orthorhombic LaZn2AlSi (Imm2, no. 44) / DFT-r2SCAN / bulk modulus: 85 GPa
orthorhombic Y2CoGe3 (Pmm2, no. 25) / DFT-r2SCAN / energy of formation: -0.65 eV per atom
monoclinic Y3Sc2S7 (Cm, no. 8) / DFT-r2SCAN / plasma frequency: 2.09 eV / rms Fermi velocity: 5.31 ×10⁵ m/s / resistivity times mean free path: 61.5 ×10⁻¹⁶ Ω m² / lowest plasma frequency: 0.79 eV / highest plasma frequency: 3.23 eV / resistivity times mean free path along best axis: 26.7 ×10⁻¹⁶ Ω m²
CaMgZnGa2 (I-4m2) / DFT-r2SCAN / shear modulus: 28.2 GPa / Young's modulus: 72.2 GPa / Poisson ratio: 0.28 / density: 4.37 g/cm³ / hydrostatic bulk modulus: 54.8 GPa / universal anisotropy index: 0.66
Ba2Sr3Si7 (P-62m) / DFT-r2SCAN / absorption of a small sphere in water (400 to 700 nm): 11 μm²/μm³ / absorption of a small sphere in water (700 to 1350 nm): 6.2 μm²/μm³
amorphous Sn62Ga20Hf10Si8 oxide / r²SCAN+rVV10 (remark: a learned potential made the glass) / density: 6.299 g/cm³ / Young's modulus: 113.618 GPa / mean coordination of the cations: 5.556 / mean bond length: 2.018 Å / formation energy: -2.066 eV/atom
tetragonal Ir4PdAuZn6 (I4/mmm, no. 139), under uniaxial strain of +1% in the [001] direction / HSEsol / density of states within about 0.4 eV of the Fermi level: 0.277 states/eV per atom / energy relative to the unstrained cell: 0.682 meV/atom / uniaxial stress, positive in tension: 1.565 GPa
LaMoN3 (Ama2) / DFT-HSE06 (remark: without LO-TO splitting) / top optical phonon: 963 cm⁻¹
orthorhombic RhIn5 (Pmma, no. 51) / DFT-r2SCAN / unscreened plasma energy of free electrons: 5.04 eV / least unscreened plasma energy over polarisations: 3.88 eV / lowest plasmon: 12.18 eV / plasmonic quality −ε1/ε2 at 633 nm: 0.54 / sunlight absorbed by an opaque piece: 30 % / daylight through a 10 nm film: 15 %
rhombohedral Sc2Zn16Si (R3m, no. 160) / DFT-r2SCAN / mean Bader basin volume (Sc): 12.7 Å³ / mean Bader basin volume (Zn): 15.0 Å³ / mean Bader basin volume (Si): 19.3 Å³
CsKPtBi2 (Pmma) / r²SCAN+rVV10 / quadrupole coupling size (K): 5.72 MHz / highest NQR line (K): 3.10 MHz / field gradient Vzz (Bi): 54.0 ×10²¹ V/m² / field gradient's asymmetry (Bi): 0.20 / quadrupole coupling size (Bi): 551 MHz / highest NQR line (Bi): 91.4 MHz
monoclinic BiSb5 (Cc, no. 9) / DFT-HSE06 / calculated band gap: 0.00 eV
cubic TaAu12 (Im-3, no. 204) / DFT-r2SCAN / energy of formation: 0.03 eV per atom
tetragonal ScRu2Ga (P4/mmm, no. 123) / DFT-r2SCAN / states at the Fermi level per eV per atom of its element (Sc 3d): 0.23 / states at the Fermi level per eV per atom of its element (Ru 4d): 1.33 / states at the Fermi level per eV per atom of its element (Ga 4s): 0.018 / states at the Fermi level per eV per atom of its element (Ga 4p): 0.25
ScInIrO6 (P-31c), at 300 K / DFT-r2SCAN / lattice thermal conductivity (a): 10 W/(m K) / lattice thermal conductivity (b): 10 W/(m K) / lattice thermal conductivity (c): 8.1 W/(m K)
NaCl-type NaI(100) on top of triclinic Ca2V2O7(101) / r²SCAN+rVV10 / work of separation: 0.32 J/m² / shortest distance across: 2.29 Å / interface dipole: 0.43 eV
tetragonal NaLiAl2Te4 (I-4, no. 82) / r²SCAN+rVV10 / nearest neighbours (Al–Te): 2.61 Å / nearest neighbours (Li–Te): 2.85 Å / nearest neighbours (Na–Te): 3.01 Å
cubic Zr7Te (Fm-3m, no. 225) / DFT-r2SCAN / permittivity at 633 nm (ε1): -3.1 / permittivity at 633 nm (ε2): 21
hexagonal Y3PtGa3Sn2 (P-62m, no. 189) / DFT-r2SCAN / density of states within about 0.2 eV of the Fermi level: 0.426 states/eV per atom
orthorhombic Li2(OH)Cl (Pnma, no. 62) / DFT-r2SCAN / field gradient Vzz (Cl): -2.28 ×10²¹ V/m² / field gradient's asymmetry (Cl): 0.74 / quadrupole coupling size (Cl): 4.51 MHz / highest NQR line (Cl): 2.45 MHz
C15b MgCu4Sn / DFT-r2SCAN / states at the Fermi level per eV per atom of its element (Cu 3d): 0.052 / states at the Fermi level per eV per atom of its element (Sn 5s): 0.010 / states at the Fermi level per eV per atom of its element (Sn 5p): 0.28
monoclinic SrSc2Si3O10 (P21/m, no. 11), calculated at 300 K / DFT-r2SCAN / frequency below which heat is carried in 100 nm grains (50%): 84 cm-1 / frequency below which heat is carried in 100 nm grains (90%): 306 cm-1
Ba3FeBi2O9 (P-3m1), at 3 GPa / DFT-r2SCAN / density of states within about 0.4 eV of the Fermi level: 0.080 states/eV per atom / spin polarisation near the Fermi level: -22.67 % / largest spin moment on one atom: 3.855 μB
trigonal Hf3TiBi2P2 (P3m1, no. 156) / DFT-PBEsol / density of states within about 0.4 eV of the Fermi level: 0.365 states/eV per atom / shear modulus (Hill average): 67.48 GPa / Young's modulus (Hill average): 170.4 GPa / elastic constant C11: 179.3 GPa / elastic constant C12: 78.96 GPa / elastic constant C13: 92.60 GPa
cubic RhSn2 (Fm-3m, no. 225), -2% (001) biaxial strain / rev-vdW-DF2 / density of states within about 0.2 eV of the Fermi level: 0.424 states/eV per atom / mean Fermi velocity: 7.620 10⁵ m/s / energy relative to the unstrained cell: 8.080 meV/atom / mean in-plane stress, positive in tension: -2.813 GPa
orthorhombic TiAuSi2 (Cmcm, no. 63) / DFT-r2SCAN / states at the Fermi level: 0.46 per eV per atom
Pd4AgS (C2/c) / DFT-r2SCAN / mean Bader charge (Pd): 0.04 e / mean Bader charge (Ag): 0.11 e / mean Bader charge (S): -0.28 e
MgZr3As4 (Cmmm) / DFT-r2SCAN / wavelength (dip in reflectance): 440 nm / reflectance (dip in reflectance): 34 %
rock-salt CdO, lattice fixed to that of CaO / MS2 / density of states within about 0.2 eV of the Fermi level: 0.268 states/eV per atom / mean Fermi velocity: 2.166 10⁵ m/s
tetragonal LiAg2SO4F (P-42m, no. 111) / MS-B86bl / energy of formation: -1.12 eV per atom
tetragonal HfZr4N4 (I4/m, no. 87) / DFT (LDA) / calculated band gap: 0.00 eV
Mg5PdPt4 (P4/mmm) / DFT-r2SCAN / mean Bader charge (Mg): 1.62 e / mean Bader charge (Pd): -1.46 e / mean Bader charge (Pt): -1.66 e